First-principles data

[r2SCAN+rVV10] As₂Ca₆Ni (P6̄2m, No. 189): mean atoms-in-molecules (AIM) charge on Ca = 1.25 e, mean atoms-in-molecules (AIM) charge on Ni = -3.10 e, mean atoms-in-molecules (AIM) charge on As = -2.20 e
[HSE06 hybrid DFT] GaO₄V (Pnc2, No. 30): electronic dielectric constant = 5.59, refractive index (RI) = 2.36, linear birefringence = 0.243, reflectance R (hν < Eg) = 0.164, electronic part of the polarisability (αel) = 8.45 Å³ per formula unit
[r2SCAN+rVV10] Y7RhBr12 (R-3): energy above the convex hull = 7 meV per atom, cohesive energy = 4.54 eV per atom, ρ_calc = 4.55 g/cm^3
[r2SCAN+rVV10] Ti4C2Bi3 (Immm): largest local moment = 0.37 Bohr magnetons, magnetization = 0.00 T, abs((N_↑ − N_↓)/(N_↑ + N_↓)) at EF = 0.00 %, energy change from FM to the most stable non-FM ordering = -21 meV per magnetic atom